Computed values

| Compound | Symmetry | Theory | m<sub>e</sub>* [m_e] | experimental value |
|---|---|---|---|---|
| Rb<sub>3</sub>V<sub>5</sub>O<sub>14</sub> | P31m, #157 | r2SCAN meta-GGA | 2.20 | - |
| Mn<sub>3</sub>Ti<sub>3</sub>Sn<sub>2</sub>O<sub>16</sub> | Cm, #8 | r2SCAN+U | 4.30 | - |
| Al<sub>3</sub>B<sub>2</sub>P<sub>5</sub> | R3m, #160 | HSE06 hybrid DFT | 0.35 | - |
| Bi<sub>4</sub>O<sub>7</sub> | P-1, #2 | r2SCAN meta-GGA | 1.20 | - |
| Mn2Pd3O8 | C2/m | r2SCAN+U | 1.50 | - |
| C<sub>18</sub>H<sub>10</sub>Cl<sub>2</sub>O<sub>2</sub>S<sub>2</sub> | P2<sub>1</sub>/c, #14 | rVV10 | 1.56 | - |
| ZrSn<sub>5</sub>N<sub>8</sub> | R-3m, #166 | AK13 | 0.16 | - |
| CaLaCrSnO<sub>6</sub> | Pc, #7 | r2SCAN+U | 1.10 | - |
| PbSe | P6<sub>3</sub>mc, #186 | r2SCAN+rVV10 | 0.19 | PbSe (Fm-3m): electron mass 0.07 m_e (300 K) |
| C8H8N4O2S | Cc | r2SCAN+rVV10 | 6.50 | - |
| CaSiCl | R-3m, #166 | r2SCAN+rVV10 | 0.30 | - |
| SiH<sub>4</sub>Se | Amm2, #38 | r2SCAN+rVV10 | 0.34 | - |